compound	space group	theory	result
Zr6GaBi2	P-62m	r²SCAN	unit cell volume 205.6 Å³; number of formula units Z 1; volume per atom 22.84 Å³
LiBiSb	F-43m	DFT-LDA	unit cell volume (Z = 4) 291.8 Å³
CuAlNI	R3m	PET-OMat-S (machine-learned potential)	cell volume V (hexagonal axes, Z = 3) 224.8 Å³
Ba2NiIr	Amm2	DFT-LDA	cell volume (Z = 2) 213.8 Å³
ScNi3Ru3P4	Pm	GGA-PBEsol	unit-cell volume (11 atoms) 139.0 Å³
NaSiB3	R-3m	r²SCAN	cell volume V (hexagonal axes, 30 atoms) 353.7 Å³
SnTiO2S	P4/mmm	SevenNet-0 (machine-learned potential)	cell volume V 74.86 Å³; number of atoms in the cell 5; volume per atom 14.97 Å³
PrMg3Bi4	P-3m1	r²SCAN	cell volume (16 atoms) 490.1 Å³
AuCu3-type LuGa3	-	r²SCANh	unit cell volume (4 atoms) 72.16 Å³; volume per atom 18.04 Å³
Fe2O3	Ia-3	r²SCAN+U	unit cell volume 836.0 Å³; number of atoms in the cell 80
YMgBiSb	P4/nmm	PET-OMat-S (machine-learned potential)	volume of the conventional unit cell 216.6 Å³; number of atoms in the cell 8; volume per atom 27.07 Å³
Ge7C	P3m1	GGA-PBEsol	unit cell volume (8 atoms) 160.4 Å³
AgScMoO5	Cmce	r²SCAN	cell volume V (Z = 8) 1065 Å³; volume per atom 16.64 Å³
SnGeSb4Se8	Cm	SevenNet-0 (machine-learned potential)	volume of the unit cell 824.3 Å³; number of atoms in the cell 28
GeSi2C3	P3m1	rev-vdW-DF2	cell volume 69.45 Å³; number of formula units Z 1; volume per atom 11.57 Å³
MnUCl6	P-31c	r²SCAN+U+rVV10	conventional cell volume 441.9 Å³; number of formula units Z 2